Calculated properties

Al [Fm-3m] by DFT-PBE => volume of the conventional unit cell 65.15 Å³, number of atoms in the cell 4
Rb2LaSbSe4 [Cm] by DFT-r2SCAN => volume of the conventional unit cell (Z = 2) 528.5 Å³
Br3 I1 [P-1, no. 2] by DFT (LDA) => unit-cell volume (Z = 2) 247.6 Å³
La1 Si1 Zn3 [I4mm, no. 107] by DFT-r2SCAN => conventional cell volume 187.4 Å³, number of formula units Z 2, volume per atom 18.74 Å³
Hf1 Ni3 [Pm-3m, no. 221] by HISS => unit cell volume 49.89 Å³, number of formula units Z 1
Ag1 Sb1 Zn1 [Aem2, no. 39] by DFT-r2SCAN => cell volume V (Z = 4) 277.9 Å³
Pd2 Sb2 Y1 [P4/nmm, no. 129] by DFT-r2SCAN => conventional cell volume (10 atoms) 220.7 Å³
Br2 C3 Ca3 [Cmcm, no. 63] by r²SCAN+rVV10 => cell volume V (32 atoms) 628.5 Å³, volume per atom 19.64 Å³
Pb5 Se4 Te4 Zn3 [Cm, no. 8] by PET-OMat-S (machine-learned potential) => unit cell volume 1155 Å³, number of formula units Z 2
Pt1 Re1 S8 W2 [P3m1, no. 156] by rVV10 => unit cell volume 227.1 Å³, number of atoms in the cell 12
Co1 Li8 Se6 [P6<sub>3</sub>cm, no. 185] by DFT-PBE (remark: not the ground state) => conventional cell volume 622.4 Å³, number of atoms in the cell 30, volume per atom 20.75 Å³
CaF2-type cobalt disilicide by rSCAN => volume of the unit cell 149.9 Å³, number of atoms in the cell 12
CsClF2 [P63/mmc] by DFT-r2SCAN => cell volume (Z = 2) 236.4 Å³, volume per atom 29.55 Å³
Bi2 Ca3 O2 Sr2 [P-4m2, no. 115] by MS0 => unit cell volume 238.5 Å³, number of atoms in the cell 9, volume per atom 26.50 Å³
Al1 Cs1 In1 O4 Rb1 [P2/m, no. 10] by DFT-r2SCAN => unit cell volume 118.0 Å³, number of atoms in the cell 8
Nb1 S1 Te1 [R3m, no. 160] by PBE+D3(BJ) => cell volume (hexagonal axes, 9 atoms) 194.1 Å³, volume per atom 21.57 Å³